DFT results

We ran WC on K2NiF4-type calcium orthosilicate [I4/mmm] and found that its cell volume V is 148.5 Å³ and its number of atoms in the cell is 14.
When BrClIn₂ [Amm2] is calculated with r2SCAN+rVV10, the cell volume V is 237.9 Å³ and the number of formula units Z is 2.
We ran r²SCAN on N₅Ti₆ [P6₃/mcm] and found that its cell volume V (22 atoms) is 229.9 Å³.
We ran vdW-DF-cx on ilmenite-type lithium metaniobate and found that its cell volume V (hexagonal axes, 30 atoms) is 335.2 Å³.